DFT results

At the DFT-r2SCAN level, Fe3MnN4 (space group No. 115) shows an elastic shear modulus of 56 GPa and a modulus of elasticity of 151 GPa.
At the a learned potential level, amorphous Ge39Sb19S35.3Se6.7 shows a ρ of 4.241 g/cm3, an atomic number density ρ_0 of 37.509 atoms/nm³ and an average coordination number Z of 3.017.
According to r²SCAN+rVV10, C16H30N2NiO10 (space group No. 2) has a V/N of 8.0 Å³/atom.
According to HSE06, with r²SCAN's spin-orbit correction, BiBrCaSe2 (space group No. 12) has a theoretical absorber energy bandgap (E_g) in the photodiode of 1.78 eV.
At the r²SCAN+rVV10 level, Mg4SeTe3 (space group No. 160) shows a phonon free energy at 50 K of 30 meV per atom, a phonon free energy at 100 K of 24 meV per atom, a phonon free energy at 200 K of 2 meV per atom, a phonon free energy at 298 K of -31 meV per atom, a phonon free energy at 600 K of -176 meV per atom and a phonon free energy at 1000 K of -426 meV per atom.
At the DFT-r2SCAN level, the (001) surface of RhVO4 (space group Cmcm) (ending in half a plane of Rh over O) shows a depth of empty surface states below the conduction band minimum of 0.32 eV and an average surface stress (f_xx + f_yy)/2 (positive in tension) of 0.5 N/m.
At the DFT-r2SCAN level, Mo8V (space group No. 139) shows a plasma frequency ω_p of 7.43 eV, an rms Fermi velocity ⟨v_F²⟩^(1/2) of 8.01 ×10⁵ m/s, a bulk resistivity × electron mean free path of 7.53 ×10⁻¹⁶ Ω m², an ω_p,min of 7.31 eV, a Drude plasma energy (maximum over directions) of 7.67 eV and a ρλ product along the best axis of 7.12 ×10⁻¹⁶ Ω m².
According to r²SCAN+U, NiGeTeO6 (space group P-31c) has a formation energy from the elements of -1.43 eV per atom.
According to DFT-HSE06, Ni2O8P2Sr (space group No. 148) has a theoretical E_g of 5.62 eV.
At the DFT-r2SCAN level, Cu2InGaSe4 (space group I-4) shows an average on-site force constant of Cu of 60 N/m, an average on-site force constant of In of 136 N/m, an average on-site force constant of Ga of 143 N/m and an average on-site force constant of Se of 136 N/m.
According to DFT-r2SCAN, NiRh4Zn2Sn (space group P4/mmm) has a hyperbolic bandwidth of 0.00 eV and an avg. Im ε_inter for λ from 800 to 2500 nm of 36.
At the r²SCAN + SOC level, ReTe2 (space group No. 2) (remark: The undoped crystal's own electrons and holes change the coefficient by 10 μV/K or more up to 10¹⁹ per cm³ at 600 K and up to 10²⁰ at 900 K, and the second set's often at heavier doping and lower temperature too. Those values hang on the gap, and on giving electrons and holes the same relaxation time. r2SCAN usually makes a gap too narrow. HSE06 gives these bands a gap of 0.81 eV) shows a ratio of electrical conductivity to relaxation time at 300 K without doping of 0.00025 ×10¹⁸ per Ω m s, a ratio of electrical conductivity to relaxation time at 600 K without doping of 0.081 ×10¹⁸ per Ω m s and a ratio of electrical conductivity to relaxation time at 900 K without doping of 0.66 ×10¹⁸ per Ω m s.
At the HSE06+D3(BJ) level, C23H6F10O2S2 (space group No. 2) (at 2 GPa) (remark: doubtful) shows a hole effective mass (harmonic mean over directions) of 2.041 m₀.
As measured, unstrained As2SnZn (I-42d) has a band gap of 0.7 eV. At the DFT-HSE06 level, chalcopyrite As2SnZn (space group No. 122) (-0.8% uniaxial strain along [001]) shows a theoretical smallest direct gap of 0.646 eV, an energy relative to the unstrained structure of 0.309 meV per atom and a uniaxial stress σ (positive in tension) of -0.497 GPa.
At the r²SCAN+rVV10 level, Br6CuFr2Y (space group No. 225) shows an average Bader charge of Fr of 0.86 e, an average Bader charge of Y of 2.06 e, an average Bader charge of Cu of 0.64 e and an average Bader charge of Br of -0.74 e.
According to r²SCAN+U+rVV10, Cl6CuSr2 (space group No. 14) has a Cu–Cl nearest-neighbor distance of 2.28 Å and a Sr–Cl nearest-neighbor distance of 2.93 Å.
At the DFT-r2SCAN level, MgTi2O4 (space group Fd-3m) (+2% uniaxial strain along [001], other dimensions held) shows a softest optical mode frequency at q = 0 (negative if unstable) of 182.4 cm⁻¹.
At the DFT-r2SCAN level, Co28Al (space group I-43m) shows a magnetization M of 1.73 Bohr magnetons per atom.
At the r²SCAN+rVV10 with HSE06 band edges level, a vacant Ag site in Ag2SiTe4Zn (space group No. 82) (site 2a at 0 0 0, in the growth that favours it most) shows a ΔE_f(q = 0) with the Fermi energy at the VBM of 0.52 eV and a ΔE_f(q = -1) with the Fermi energy at the VBM of 0.57 eV.
At the rMS-RPBEl level, C9Fe3O9Te2 (space group P-1) (at 1.5 GPa) shows an average electron effective mass of 3.92 m₀.
According to DFT-PBEsol, Ni4Pd3Pt (space group No. 139) has a V/N of 12.7 Å³/atom.
At the DFT-r2SCAN level, Ag2F5Mg (space group No. 60) shows an elastic shear modulus of 11.0 GPa, a modulus of elasticity of 30.0 GPa, a Poisson's ratio σ of 0.37, a mass density of 4.89 g/cm3, a modulus of hydrostatic compression of 32.1 GPa and a universal anisotropy index A^U of 3.2.
At the DFT-r2SCAN level, CGaTi3 (space group No. 63) (-2.4% uniaxial strain along [001], other dimensions held) shows a softest optical mode frequency at q = 0 (negative if unstable) of 143.0 cm⁻¹.
According to DFT-r2SCAN, BiCa2Pd6Sb (space group No. 12) has a R at λ = 450 nm of 52 %, a R at λ = 550 nm of 56 %, a R at λ = 633 nm of 60 % and a R at λ = 650 nm of 61 %.
At the r²SCAN with HSE06 band edges level, a vacant N site in Mg4N4Ti (space group No. 2) (site 2i at 0.34 0.32 0.53) shows a no-phonon line energy for electron trapping by the defect in charge state +2 of 1.47 eV, a d_FC (electron capture, initial charge state +2) of 0.48 eV, an average vibrational quantum for electron capture by a centre of charge +2 of 52 meV, a lower-bound estimate of the Huang–Rhys parameter S for electron trapping in charge state +2 of 9.2, a classical barrier for nonradiative electron capture in the +2 charge state of 0.51 eV and a PL band maximum ħω_max for radiative capture of a CBM electron in charge state +2 of 0.99 eV.
According to DFT-r2SCAN, AlGaN2(0001) contacted by IrGe has an interface energy of 1.73 J/m^2.
In experiments on unstrained HfSiO4 (amorphous), the band gap is 6.0 eV. At the RS-DDH level, HfSiO4 (space group I41/amd) (-1% biaxial strain in the (100) plane) shows a theoretical E_g of 8.19 eV.
At the r²SCAN+rVV10 level, Br4CuZn (space group No. 82) shows a ΔE_hull of 57 meV per atom, an E_coh of 2.62 eV per atom and a mass density of 4.36 g/cm3.
According to DFT-r2SCAN, AsCuO4Pb (space group No. 2) (-0.75% biaxial strain in the (001) plane) has a longest center-to-vertex distance in the As coordination polyhedron of 1.710 Å and a strain perpendicular to the (001) plane of 0.627 %.
At the r²SCAN+rVV10 level, LaRh(010) [Cmcm] on a GdScO3(001) [Pnma] substrate shows a minimum interfacial distance of 2.38 Å and a dipole potential step across the interface of -0.219 eV.
At the DFT-r2SCAN level, GdCo4B4 (space group P42/nmc) shows a bulk modulus of 236 GPa.
According to r²SCAN+D3(BJ), Li2N9Na (space group No. 12) has a theoretical E_g of 4.26 eV.